Crystal  Space group  Functional  Result
tetragonal LaFeRhGe2  No. 119  r2SCAN  Rh 4d orbital occupancy per atom 8.4; normalized first moment of the occupied Rh 4d projected density of states about E_F -2.81 eV; Ge 4s orbital occupancy per atom 1.4; normalized first moment of the occupied Ge 4s projected density of states about E_F -9.18 eV; Ge 4p orbital occupancy per atom 2.9; normalized first moment of the occupied Ge 4p projected density of states about E_F -3.24 eV
MgAs2Te4  R-3m  r2SCAN+rVV10  As 4s orbital occupancy per atom 1.9; band center ε_4s − E_VBM of occupied As states -10.59 eV; As 4p orbital occupancy per atom 2.9; band center ε_4p − E_VBM of occupied As states -4.12 eV; Te 5s orbital occupancy per atom 1.9; band center ε_5s − E_VBM of occupied Te states -10.95 eV
orthorhombic Ca2MnGaO5  No. 62  r2SCAN+U  O 2p orbital occupancy per atom 5.2; normalized first moment of the occupied O 2p projected density of states about E_F -3.50 eV
monoclinic Ca2Pd6Sn  No. 12  r2SCAN  Pd 4d orbital occupancy per atom 9.5; normalized first moment of the occupied Pd 4d projected density of states about E_F -2.75 eV; Sn 5s orbital occupancy per atom 1.4; normalized first moment of the occupied Sn 5s projected density of states about E_F -8.18 eV; Sn 5p orbital occupancy per atom 2.8; normalized first moment of the occupied Sn 5p projected density of states about E_F -3.65 eV
orthorhombic La2Al3Ge  No. 25  r2SCAN  La 5d orbital occupancy per atom 2.2; normalized first moment of the occupied La 5d projected density of states about E_F -1.72 eV; La 4f orbital occupancy per atom 0.1; normalized first moment of the occupied La 4f projected density of states about E_F -1.64 eV; Al 3p orbital occupancy per atom 2.2; normalized first moment of the occupied Al 3p projected density of states about E_F -2.36 eV
tetragonal Y2MnAlC  No. 123  r2SCAN  Y 4d orbital occupancy per atom 2.1; normalized first moment of the occupied Y 4d projected density of states about E_F -2.20 eV; Mn 3d orbital occupancy per atom 5.5; normalized first moment of the occupied Mn 3d projected density of states about E_F -2.89 eV; Al 3p orbital occupancy per atom 2.4; normalized first moment of the occupied Al 3p projected density of states about E_F -1.66 eV
C17H13F4NO  P-1  r2SCAN+rVV10  N 2p orbital occupancy per atom 3.6; band center ε_2p − E_VBM of occupied N states -3.61 eV; F 2p orbital occupancy per atom 5.1; band center ε_2p − E_VBM of occupied F states -6.53 eV
triclinic FeTeCl7  No. 1  r2SCAN+U+rVV10  Fe 3d orbital occupancy per atom 5.8; band center ε_3d − E_VBM of occupied Fe states -5.22 eV; Te 5s orbital occupancy per atom 1.9; band center ε_5s − E_VBM of occupied Te states -10.73 eV; Te 5p orbital occupancy per atom 2.6; Cl 3p orbital occupancy per atom 5.4
hexagonal Zr2Ni3Ga  No. 194  r2SCAN  Zr 4d orbital occupancy per atom 3.1; normalized first moment of the occupied Zr 4d projected density of states about E_F -2.42 eV; Ni 3d orbital occupancy per atom 8.8; normalized first moment of the occupied Ni 3d projected density of states about E_F -2.27 eV; Ga 4s orbital occupancy per atom 1.2; normalized first moment of the occupied Ga 4s projected density of states about E_F -7.52 eV
tetragonal NiIr2Pt  No. 119  r2SCAN  Ni 3d orbital occupancy per atom 8.8; normalized first moment of the occupied Ni 3d projected density of states about E_F -2.02 eV; Ir 5d orbital occupancy per atom 7.9; normalized first moment of the occupied Ir 5d projected density of states about E_F -3.67 eV; Pt 5d orbital occupancy per atom 8.8; normalized first moment of the occupied Pt 5d projected density of states about E_F -4.34 eV
tetragonal Y4HfIr5  No. 123  r2SCAN  Y 4d orbital occupancy per atom 2.1; normalized first moment of the occupied Y 4d projected density of states about E_F -2.85 eV; Hf 5d orbital occupancy per atom 2.9; normalized first moment of the occupied Hf 5d projected density of states about E_F -3.70 eV; Ir 5d orbital occupancy per atom 8.1; normalized first moment of the occupied Ir 5d projected density of states about E_F -2.72 eV
rhombohedral Cu2CoSn3S8  No. 166  r2SCAN  Sn 5p orbital occupancy per atom 2.0; S 3p orbital occupancy per atom 4.7; normalized first moment of the occupied S 3p projected density of states about E_F -4.02 eV